DFT results

cubic La<sub>2</sub>SrO<sub>4</sub> (Fd-3m), at 600 K | r²SCAN | median free path ℓ of the phonons that carry heat 41 nm | median v<sub>g</sub> (heat carriers) 2.4 km s⁻¹ | median heat-carrier lifetime 17 ps
tetragonal HgMgSi<sub>2</sub>As<sub>4</sub> (I-4), at 300 K | r²SCAN | median free path ℓ of the phonons that carry heat 67 nm | median v<sub>g</sub> (heat carriers) 1.9 km s⁻¹ | median heat-carrier lifetime 31 ps
tetragonal Be<sub>3</sub>P<sub>2</sub> (P4<sub>2</sub>/nmc), at 300 K | r²SCAN | median free path ℓ of the phonons that carry heat 53 nm | median v<sub>g</sub> (heat carriers) 4.7 km s⁻¹ | median heat-carrier lifetime 9.9 ps
cubic GaIn<sub>3</sub>P<sub>4</sub> (P-43m), at 300 K | r²SCAN | median free path ℓ of the phonons that carry heat 540 nm | median v<sub>g</sub> (heat carriers) 2.4 km s⁻¹ | median heat-carrier lifetime 200 ps